First-principles data

## Zr2Ir3Al9 (Cmcm)
r2SCAN meta-GGA results
remark: metallic, and in good metals electrons carry most of the heat
bulk modulus divided by modulus of rigidity: 1.46
speed of sound (longitudinal): 6.37 km s⁻¹
shear sound velocity: 3.81 km s⁻¹
average acoustic velocity: 4.22 km s⁻¹
Debye temperature: 501 K
theoretical minimum κL: 1.2 W/m-K

## Ag2 La3 Pd4 (C2/m, No. 12)
r2SCAN meta-GGA results
remark: metallic, and in good metals electrons carry most of the heat
bulk modulus divided by modulus of rigidity: 4.97
speed of sound (longitudinal): 3.39 km s⁻¹
shear sound velocity: 1.35 km s⁻¹
average acoustic velocity: 1.53 km s⁻¹
Debye temperature: 160 K
theoretical minimum κL: 0.42 W/m-K

## Ni5 P2 Sr1 (Immm, No. 71)
r2SCAN meta-GGA results
remark: metallic, and in good metals electrons carry most of the heat
bulk modulus divided by modulus of rigidity: 1.97
speed of sound (longitudinal): 5.51 km s⁻¹
shear sound velocity: 3.03 km s⁻¹
average acoustic velocity: 3.38 km s⁻¹
Debye temperature: 421 K
theoretical minimum κL: 1.1 W/m-K

## Zr5Ru4Zn (P4/mmm)
r2SCAN meta-GGA results
remark: metallic, and in good metals electrons carry most of the heat
bulk modulus divided by modulus of rigidity: 2.11
speed of sound (longitudinal): 5.64 km s⁻¹
shear sound velocity: 3.04 km s⁻¹
average acoustic velocity: 3.40 km s⁻¹
Debye temperature: 389 K
theoretical minimum κL: 0.97 W/m-K

## Cr1 Cs1 O7 P2 (P21/c, No. 14)
r2SCAN+U results
bulk modulus divided by modulus of rigidity: 1.39
speed of sound (longitudinal): 5.88 km s⁻¹
shear sound velocity: 3.57 km s⁻¹
average acoustic velocity: 3.94 km s⁻¹
Debye temperature: 487 K
theoretical minimum κL: 1.2 W/m-K

## Ni1 O2 Rb2 (I4/mmm, No. 139)
r2SCAN+U results
bulk modulus divided by modulus of rigidity: 2.31
speed of sound (longitudinal): 3.50 km s⁻¹
shear sound velocity: 1.83 km s⁻¹
average acoustic velocity: 2.05 km s⁻¹
Debye temperature: 216 K
theoretical minimum κL: 0.50 W/m-K

## ordered BaCuSb0.5As0.5 (P-6m2, No. 187)
r2SCAN+rVV10 results
remark: metallic, and in good metals electrons carry most of the heat
bulk modulus divided by modulus of rigidity: 1.65
speed of sound (longitudinal): 4.01 km s⁻¹
shear sound velocity: 2.32 km s⁻¹
average acoustic velocity: 2.58 km s⁻¹
Debye temperature: 257 K
theoretical minimum κL: 0.54 W/m-K

## kingstonite (Rh3S4)
r2SCAN meta-GGA results
remark: metallic, and in good metals electrons carry most of the heat
bulk modulus divided by modulus of rigidity: 1.97
speed of sound (longitudinal): 6.41 km s⁻¹
shear sound velocity: 3.53 km s⁻¹
average acoustic velocity: 3.93 km s⁻¹
Debye temperature: 464 K
theoretical minimum κL: 1.2 W/m-K

## C11H10N2O5 (P-1, No. 2)
r2SCAN+rVV10 results
bulk modulus divided by modulus of rigidity: 2.68
speed of sound (longitudinal): 3.71 km s⁻¹
shear sound velocity: 1.85 km s⁻¹
average acoustic velocity: 2.08 km s⁻¹
Debye temperature: 295 K
theoretical minimum κL: 0.94 W/m-K

## In1 Mn4 Zr5 (P4/mmm, No. 123)
r2SCAN meta-GGA results
remark: metallic, and in good metals electrons carry most of the heat
bulk modulus divided by modulus of rigidity: 1.74
speed of sound (longitudinal): 4.72 km s⁻¹
shear sound velocity: 2.69 km s⁻¹
average acoustic velocity: 2.99 km s⁻¹
Debye temperature: 330 K
theoretical minimum κL: 0.77 W/m-K

## Au4 Cu3 (I4/mmm, No. 139)
r2SCAN meta-GGA results
remark: metallic, and in good metals electrons carry most of the heat
bulk modulus divided by modulus of rigidity: 7.28
speed of sound (longitudinal): 3.43 km s⁻¹
shear sound velocity: 1.17 km s⁻¹
average acoustic velocity: 1.33 km s⁻¹
Debye temperature: 160 K
theoretical minimum κL: 0.53 W/m-K

## As2 Ba1 Ge1 O8 (C2/m, No. 12)
r2SCAN meta-GGA results
bulk modulus divided by modulus of rigidity: 1.50
speed of sound (longitudinal): 5.21 km s⁻¹
shear sound velocity: 3.09 km s⁻¹
average acoustic velocity: 3.43 km s⁻¹
Debye temperature: 423 K
theoretical minimum κL: 1.1 W/m-K